{"formula": "CsCaPS4", "sg": "P21/m", "xc": "HSE", "computed least direct gap [eV]": 3.88, "computed band gap with spin-orbit coupling [eV]": 3.79}
{"formula": "SnO", "case": "Fe_i migration, tetragonal, 1+ charge state, unpaired electrons: 3", "xc": "CCSD(T) embedded in RPA+", "remark": "The program warned of embedding_open_shell_cut; this method missed its lab check", "migration barrier (within the (0 0 1) plane) [eV]": 0.48}
{"formula": "SrPd2", "sg": "P63/mmc", "xc": "r²SCAN", "plasma frequency [eV]": 2.41, "rms Fermi velocity [×10⁵ m/s]": 4.57, "resistivity times mean free path [×10⁻¹⁶ Ω m²]": 42.2, "lowest plasma frequency [eV]": 1.89, "highest plasma frequency [eV]": 2.64, "resistivity times mean free path along best axis [×10⁻¹⁶ Ω m²]": 36.6}
{"formula": "Hf3AgC", "sg": "Cmcm", "xc": "r²SCAN", "interband ε2 (3 eV)": 8.4, "interband ε2 (5 eV)": 7.1}
{"formula": "FeGe4P4", "sg": "P1", "xc": "r²SCAN", "electrons per atom (filled shells, Fe 3d)": 7.1, "band centre from the valence band top (filled shells, Fe 3d) [eV]": -1.22, "electrons per atom (filled shells, Ge 4s)": 1.4, "band centre from the valence band top (filled shells, Ge 4s) [eV]": -8.59, "electrons per atom (filled shells, Ge 4p)": 2.5, "band centre from the valence band top (filled shells, Ge 4p) [eV]": -4.31}
{"formula": "Mg3Sc2Fe", "sg": "P4/mmm", "xc": "r²SCAN", "lowest optical phonon at the zone centre (negative if imaginary) [cm⁻¹]": 106.4}
{"formula": "FeNbMo2Se8", "sg": "Pmm2", "xc": "r2SCAN+rVV10", "resistivity times mean free path along worst axis [×10⁻¹⁶ Ω m²]": 290, "spin polarisation of current [%]": 98}
{"formula": "Co3NiTe4O4", "sg": "I4mm", "xc": "GGA-PBEsol", "density of states within about 0.4 eV of the Fermi level [states/eV per atom]": 0.688, "spin polarisation near the Fermi level [%]": 1.19, "highest zone-centre vibration of the computed cell [cm⁻¹]": 606.5, "largest spin moment on one atom [μB]": 0.802}